First-principles data

formula  symmetry  case  method  remark  result  expt.
La4BiNSe2  Cmcm  -  r2SCAN+rVV10  -  N NQCC (absolute value) 0.543 MHz; highest-frequency N NQR line 0.429 MHz; principal component of the electric field gradient at the selenium site 1.88 ×10²¹ V/m²; η of the EFG at Se 0.67  -
GeSbSe  C2/m  -  r2SCAN+rVV10  -  mean atomic volume 28.3 Å^3/atom  -
rutile TiO2  -  Ga_Ti-Ga_Ti complex  hybrid DFT (HSE06)  sensitive to the host's soft mode; Ga_Ti–Ga_Ti can rearrange into a lower defect; shallow levels aren't counted  maximum stable defect charge q 0 e; lowest stable net charge -2 e  -
RbAl(SO4)2  C2/m  -  DFT (r2SCAN)  -  minimum sulfur–oxygen bond distance d_min 1.45 angstrom; minimum aluminum–oxygen bond distance d_min 1.86 angstrom; minimum rubidium–oxygen bond distance d_min 2.95 angstrom  -
anti-K2NiF4-type K4OBr2(100)  -  film 7.7 angstroms in thickness  hybrid DFT (HSE06)  -  γ_surf 0.19 J/m²  -
Cu2CdSnSeS3  Cm  -  DFT (r2SCAN)  -  hole effective mass along b 0.80 m0; hole effective mass m_h* at 23° from the (100) normal 1.0 m0; valence-band hole effective mass at an angle of 23° to c 1.2 m0  -
OF2  Pnma  -  r2SCAN+rVV10  -  principal component of the electric field gradient at the oxygen site -47.1 ×10²¹ V/m²; η of the EFG at O 0.29; O NQCC (absolute value) 29.2 MHz; highest-frequency O NQR line 8.61 MHz  -
WTe2  P63mc  -  RPA@r2SCAN  -  ΔH_f 0.08 eV per atom  WTe2 (Pmn21): formation enthalpy = -0.131 eV/atom (single crystal, 298.15 K, fluorine combustion calorimetry)
In7PAs6  R3m  +1% uniaxial strain parallel to [11-20]  SevenNet-0+D3(BJ) (machine-learned potential)  -  lowest ω_opt(Γ) (< 0 if imaginary) 22.71 1/cm  -
interface of GaAs with In0.5Al0.5As0.5625P0.4375 on a (001) GaAs substrate  -  -  HSE06 + SOC  -  E_c(In0.5Al0.5As0.5625P0.4375) - E_c(GaAs) 0.265 eV; E_v(GaAs) - E_v(In0.5Al0.5As0.5625P0.4375) 0.342 eV; calculated band gap of GaAs 1.30 eV; calculated band gap of In0.5Al0.5As0.5625P0.4375 1.91 eV  -
NiCu5Ga2  P4/mmm  -  DFT (r2SCAN)  -  smallest copper–copper separation d_min 2.53 angstrom; minimum copper–gallium bond distance d_min 2.53 angstrom; minimum nickel–gallium bond distance d_min 2.53 angstrom  -
BaFeAsO  P4/nmm  -  r2SCAN + SOC  -  local orbital moment on Fe for spin quantisation along the c axis 0.067 μB; orbital moment per Fe atom (M ∥ a) 0.069 μB; orbital moment per O atom (M ∥ a) 0.003 μB  -
Rb2Mg(H2P2O7)2·2H2O  P-1  holes  r2SCAN + SOC  The holes are so heavy that they may hop rather than move in bands, which the calculation assumes  S at carrier concentration 1e+18 cm⁻³ and T = 600 K 818 μV/K; S at carrier concentration 1e+19 cm⁻³ and T = 600 K 619 μV/K; S at carrier concentration 1e+20 cm⁻³ and T = 600 K 421 μV/K; S at carrier concentration 1e+21 cm⁻³ and T = 600 K 220 μV/K  -
SrAl2Se4  Cccm  at a temperature of 300 K  r2SCAN+rVV10  -  median v_g (heat carriers, lowest-κ direction) 1.5 km/s; median τ_ph (heat carriers, lowest-κ direction) 12 ps  -
La3N2Br  P6_3/mmc  -  DFT (r2SCAN)  -  reflectance dip wavelength 550 nm; dip reflectance 8 %  -
zinc-blende Si0.5Ge0.5  -  P_Ge-B_Ge complex, long-range-ordered alloy  hybrid DFT (HSE06)  -  total magnetic moment in charge state 0 0 μB  -